DFT results

formula	space group	functional	computed band gap (including any spin-orbit correction) minus the self-trapped hole level depth [eV]
CrVO4-type indium phosphate	Cmcm	derived from HSE06, and from the study of self-trapping (r²SCAN, with the carrier's self-interaction removed), with any spin-orbit correction	2.47
LaV3O9	C2221	derived from HSE06, and from the study of self-trapping (r²SCAN, with the carrier's self-interaction removed), with any spin-orbit correction	2.81